DFT results

Crystal  Symmetry  Theory  Result
α-beryllium chloride  -  PET-OMat-S+D3(BJ) (machine-learned potential)  volume of the unit cell 262.5 Å³; number of formula units Z 4
CuRuLa2C  #123  HISS  volume of the unit cell 108.5 Å³; number of formula units Z 1
In5PAsSb3  #44  PBEsol  volume of the unit cell 626.1 Å³; number of atoms in the cell 20
ZnMgSi  #189  r2SCAN  volume of the unit cell (Z = 3) 149.2 Å³